Computed values

Compound; Space group; Functional; Result
Sr2La2MgRuO8; P-1; r2SCAN meta-GGA; "elastic constant C45 -2.5 GPa; elastic constant C46 0.1 GPa; elastic constant C56 0.4 GPa"
BaNdCuO₅B; P4bm; r2SCAN meta-GGA; "elastic constant C11 267 GPa; elastic constant C12 94.1 GPa; elastic constant C13 58.7 GPa; elastic constant C33 159 GPa; elastic constant C44 47.7 GPa; elastic constant C66 74.1 GPa"
AlPdMg₂; P6₃/mmc; r2SCAN meta-GGA; "elastic constant C11 157 GPa; elastic constant C12 73.8 GPa; elastic constant C13 43.3 GPa; elastic constant C33 112 GPa; elastic constant C44 50.3 GPa"
Pt₃IrNi₄; C2/m; r2SCAN meta-GGA; "elastic constant C44 124 GPa; elastic constant C55 92.6 GPa; elastic constant C66 139 GPa; elastic constant C15 -45.0 GPa; elastic constant C25 1.7 GPa; elastic constant C35 23.4 GPa"
CoSr₂O₄; Cmce; r2SCAN+U; "elastic constant C44 78.2 GPa; elastic constant C55 66.5 GPa; elastic constant C66 66.4 GPa"
BiRh₂Ti₂Sb; Pm; r2SCAN meta-GGA; elastic constant C46 1.5 GPa
Ga₄Rh₂Co; R-3m; r2SCAN meta-GGA; "elastic constant C11 245 GPa; elastic constant C12 125 GPa; elastic constant C13 107 GPa; elastic constant C33 244 GPa; elastic constant C44 39.2 GPa; elastic constant C14 -7.2 GPa"
Y2InP; R-3m; r2SCAN+rVV10; "elastic constant C11 120 GPa; elastic constant C12 33.6 GPa; elastic constant C13 45.6 GPa; elastic constant C33 107 GPa; elastic constant C44 50.1 GPa; elastic constant C14 25.9 GPa"
Y3Pt2Sn3; Cmcm; r2SCAN meta-GGA; "elastic constant C44 54.8 GPa; elastic constant C55 53.6 GPa; elastic constant C66 46.4 GPa"
Li3AlGeO5; Pna21; r2SCAN meta-GGA; "elastic constant C44 59.0 GPa; elastic constant C55 50.7 GPa; elastic constant C66 50.8 GPa"
Zn₂Ti₃O; P4₁32; r2SCAN meta-GGA; "elastic constant C11 281 GPa; elastic constant C12 84.4 GPa; elastic constant C44 105 GPa"
Ti; P6₃/mmc; r2SCAN meta-GGA; "elastic constant C11 177 GPa; elastic constant C12 109 GPa; elastic constant C13 58.2 GPa; elastic constant C33 177 GPa; elastic constant C44 44.4 GPa"